First-principles data

When ZnErAsO (P4/nmm) is calculated with r2SCAN, the field gradient Vzz (Zn) is -0.84 ×10²¹ V/m², the field gradient's asymmetry (Zn) is 0.00, the quadrupole coupling size (Zn) is 2.48 MHz and the highest NQR line (Zn) is 0.743 MHz.
When Ti2LaKO6 (C2/c) is calculated with r2SCAN, the field gradient Vzz (K) is 2.08 ×10²¹ V/m², the field gradient's asymmetry (K) is 0.29, the quadrupole coupling size (K) is 3.04 MHz, the highest NQR line (K) is 1.54 MHz, the field gradient Vzz (La) is -3.85 ×10²¹ V/m² and the field gradient's asymmetry (La) is 0.67.
When NaSr2LaSe4 (P2/m) is calculated with r2SCAN+rVV10, the field gradient Vzz (Na) is 0.078 ×10²¹ V/m², the field gradient's asymmetry (Na) is 0.13, the quadrupole coupling size (Na) is 0.196 MHz, the highest NQR line (Na) is 0.098 MHz, the field gradient Vzz (La) is -6.00 ×10²¹ V/m² and the field gradient's asymmetry (La) is 0.33.
When HfMnZnS4 (Imma) is calculated with r2SCAN, the field gradient Vzz (Zn) is -2.87 ×10²¹ V/m², the field gradient's asymmetry (Zn) is 0.79, the quadrupole coupling size (Zn) is 8.48 MHz, the highest NQR line (Zn) is 2.32 MHz, the field gradient Vzz (Mn) is 2.61 ×10²¹ V/m² and the field gradient's asymmetry (Mn) is 0.23.
We ran r2SCAN on Rh5TiCa2B2 (P4/mbm) and found that its field gradient Vzz (Ca) is 4.97 ×10²¹ V/m², its field gradient's asymmetry (Ca) is 0.23, its quadrupole coupling size (Ca) is 4.91 MHz, its highest NQR line (Ca) is 1.05 MHz, its field gradient Vzz (Ti) is -1.74 ×10²¹ V/m² and its field gradient's asymmetry (Ti) is 0.00.
When Al2InRhSc3Ge2 (Amm2) is calculated with r2SCAN, the field gradient Vzz (Rh) is -4.27 ×10²¹ V/m², the field gradient's asymmetry (Rh) is 0.02, the field gradient Vzz (In) is -11.9 ×10²¹ V/m², the field gradient's asymmetry (In) is 0.54, the quadrupole coupling size (In) is 222 MHz and the highest NQR line (In) is 36.1 MHz.
We ran r2SCAN on Zn2Cu3Ca4P5 (P6_3/mmc) and found that its field gradient Vzz (Zn) is 1.66 ×10²¹ V/m², its field gradient's asymmetry (Zn) is 0.00, its quadrupole coupling size (Zn) is 4.90 MHz and its highest NQR line (Zn) is 1.47 MHz.
When C17H15BrO2 (P2_1) is calculated with r2SCAN+rVV10, the field gradient Vzz (Br) is 73.3 ×10²¹ V/m², the field gradient's asymmetry (Br) is 0.08, the quadrupole coupling size (Br) is 547 MHz and the highest NQR line (Br) is 274 MHz.